Simulation summary

DFT (r2SCAN) gives monoclinic Ti$_{4}$Zn$_{5}$Al$_{2}$ in P2/m, No. 10 a density of 5.53 g/cm³.
r2SCAN+rVV10 gives tetragonal SrCa$_{2}$GaN in P4/mmm, No. 123 (remark: metallic, and in good metals electrons carry most of the heat) a bulk over shear modulus of 1.42, a longitudinal sound speed of 5.35 km/s, a transverse sound speed of 3.22 km/s, a mean sound speed of 3.57 km/s, a Debye temperature of 366 K and a minimum lattice thermal conductivity of 0.78 W/(m K).